BaCuLuSe₃ [Cmcm] was studied in r²SCAN+rVV10 shifted to the HSE06 gap, where its refractive index at 589 nm (along a) equals 2.79, its refractive index at 589 nm (along b) equals 2.70 and its refractive index at 589 nm (along c) equals 2.78.
AgBi₂LiS₄ [P2/m] was studied in r²SCAN shifted to the HSE06 gap, where its refractive index at 589 nm (perpendicular to the bc plane) equals 3.97, its refractive index at 589 nm (along b) equals 4.35 and its refractive index at 589 nm (along c) equals 4.35.
CuSe₂Y [P1] was studied in r²SCAN shifted to the HSE06 gap, where its refractive index at 589 nm (at 48° from a) equals 3.04, its refractive index at 589 nm (at 42° from a) equals 3.14 and its refractive index at 589 nm (at 29° from c) equals 3.19.
Ag2MnSiS4 [I-42m] was studied in r²SCAN shifted to the HSE06 gap, where its refractive index at 589 nm (across c) equals 2.49 and its refractive index at 589 nm (along c) equals 2.55.
Within r²SCAN shifted to the HSE06 gap, Ag₃Cl₂F₆Tl [C2/m] is found to have a refractive index at 589 nm (at 35° from a) of 1.19, a refractive index at 589 nm (at 38° from c) of 1.49 and a refractive index at 589 nm (along b) of 1.90.
F₆HgRa₂ [Immm] was studied in r²SCAN shifted to the HSE06 gap, where its refractive index at 589 nm (along a) equals 1.62, its refractive index at 589 nm (along b) equals 1.61 and its refractive index at 589 nm (along c) equals 1.62.